First-principles data

cubic inverse perovskite Ca3GeO, temperature: 300, doping: 18
functional: a constant relaxation time in r2SCAN
Seebeck coefficient at 300 K and an electron concentration of 10¹⁸ cm⁻³ in the constant relaxation time approximation: -322 μV/K
Seebeck coefficient at 300 K and a hole concentration of 10¹⁸ cm⁻³ in the constant relaxation time approximation: 350 μV/K